Calculated properties

According to r2SCAN+U, quasi-harmonic to first order, at constant pressure, with the electrons' part, if any, F6InNaNi (space group P312, no. 149) has a heat capacity at constant pressure at 300 K by r2SCAN+U of 196.2 J/(mol K).
According to r2SCAN+U, quasi-harmonic to first order, at constant pressure, with the electrons' part, if any, BNaNiO3 (space group P213, no. 198) has a heat capacity at constant pressure at 300 K by r2SCAN+U of 107.4 J/(mol K).